InGa9Al2 (P4/mmm) / r2SCAN meta-GGA / cell volume: 219.0 Å³ / number of formula units Z: 1
zinc-blende TiC / DFT (PBEsol) / cell volume: 103.0 Å³ / number of formula units Z: 4
monoclinic F8 Te1 Ti1 (P2₁, No. 4) / r2SCAN+rVV10 / cell volume: 276.0 Å³ / number of formula units Z: 2
ZnMnO3 (R-3) / GAM / cell volume (hexagonal axes, 30 atoms): 315.3 Å³ / volume per atom: 10.51 Å³
FeCoPd2 (Pmmm) / PET-OMat-S (machine-learned potential) / cell volume: 54.23 Å³ / number of formula units Z: 1
orthorhombic Al3 Ga8 Sr3 (Immm, No. 71) / r2SCAN meta-GGA / cell volume (28 atoms): 584.1 Å³ / volume per atom: 20.86 Å³
tetragonal Ag1 Nb2 Pd3 (P4mm, No. 99) / r2SCAN meta-GGA / cell volume: 97.45 Å³ / number of formula units Z: 1
orthorhombic As1 Os1 P1 (Pmn2₁, No. 31) / r2SCAN meta-GGA / cell volume (Z = 2): 95.34 Å³
trigonal K1 Li1 Te2 Zn1 (P3m1, No. 156) / HSE06 hybrid DFT / cell volume (5 atoms): 148.5 Å³
tetragonal B1 Co1 O6 W1 (P4/nnc, No. 126) / r2SCAN+U / cell volume (72 atoms): 897.8 Å³
monoclinic Al5 Ir1 Ti2 (C2/m, No. 12) / HSE03 / cell volume: 244.9 Å³ / number of atoms in the cell: 16 / volume per atom: 15.31 Å³
monoclinic O6 Si2 Sn1 (C2, No. 5) / rigid-ion Morse (force field) (remark: doubtful: it relaxed to a cell whose proportions differ from the given one's by over 8%) / cell volume (18 atoms): 266.9 Å³
orthorhombic Nb1 Si2 V1 (Pmmm, No. 47) / DFT (PBEsol) / cell volume (4 atoms): 56.32 Å³ / volume per atom: 14.08 Å³
tetragonal Al4 Fe1 Ru2 Si1 (P4/mmm, No. 123) / r2SCAN meta-GGA / cell volume (Z = 1): 103.4 Å³
CuAgBi2O4 (C2/m) / r2SCAN meta-GGA / cell volume: 279.8 Å³ / number of atoms in the cell: 16
hexagonal Cs1 S2 Sc1 (P6₃/mmc, No. 194) / r2SCAN meta-GGA / cell volume: 207.1 Å³ / number of formula units Z: 2 / volume per atom: 25.89 Å³
Cu2B2Se3S (Pmn21) / HSEsol / cell volume (16 atoms): 254.1 Å³
cubic B12 Eu1 Nd1 (Fm3̄m, No. 225) / PBE+U / cell volume: 572.9 Å³ / number of atoms in the cell: 56 / volume per atom: 10.23 Å³
orthorhombic Bi4 O4 Se1 Te1 (Cmmm, No. 65) / MACE-MPA-0 (machine-learned potential) / cell volume: 397.0 Å³ / number of atoms in the cell: 20
cubic Ir1 Nb3 (Pm3̄n, No. 223) / DFT (PBE) / cell volume: 137.8 Å³ / number of formula units Z: 2
W3Cr2 (P4/mmm) / r2SCAN meta-GGA / cell volume (Z = 2): 141.4 Å³ / volume per atom: 14.14 Å³
rhombohedral B6 Hf1 K2 O12 (R3̄, No. 148) / r2SCAN meta-GGA / cell volume (hexagonal axes): 761.0 Å³ / number of atoms in the cell: 63
tetragonal Ag6 In1 Sn1 (P4/mmm, No. 123) / DFT (PBEsol) / cell volume (8 atoms): 143.8 Å³ / volume per atom: 17.97 Å³
TaMo10 (C2/m) / r2SCAN meta-GGA / cell volume: 348.0 Å³ / number of formula units Z: 2
orthorhombic Mo1 Se9 W2 (Cmmm, No. 65) / DFT (PBE) / cell volume (24 atoms): 792.9 Å³
Ba2Ni3Ga (Pmm2) / HISS / cell volume: 140.1 Å³ / number of formula units Z: 1
monoclinic Ag1 Br4 Se1 (C2/c, No. 15) / r2SCAN+rVV10 / cell volume: 686.9 Å³ / number of formula units Z: 4
orthorhombic Eu1 H4 Tc5 (Cmmm, No. 65) / r2SCAN meta-GGA / cell volume: 233.2 Å³ / number of atoms in the cell: 20
tetragonal Hf1 Mn1 N2 (I4₁/amd, No. 141) / r2SCAN meta-GGA / cell volume: 180.2 Å³ / number of formula units Z: 4
tetragonal Co1 Hf1 Mo1 Ti1 (P4mm, No. 99) / optB88-vdW / cell volume: 63.00 Å³ / number of formula units Z: 1
RuIr3 (Fmmm) / HISS / cell volume (16 atoms): 218.0 Å³
rhombohedral ordered Sc₂AgGa₀.₅Al₀.₅ (R3̄m, No. 166) / r2SCAN meta-GGA / cell volume (hexagonal axes, 24 atoms): 472.1 Å³